Q: What does r2SCAN+rVV10 give for triclinic C₁₂H₁₅N₅O₃ in P1̄?
A: The electrons per atom (filled shells, C 2p) is 2.6, the band centre from the valence band top (filled shells, C 2p) is -5.43 eV, the electrons per atom (filled shells, H 1s) is 0.6, the band centre from the valence band top (filled shells, H 1s) is -5.55 eV, the electrons per atom (filled shells, O 2p) is 4.7 and the band centre from the valence band top (filled shells, O 2p) is -3.09 eV.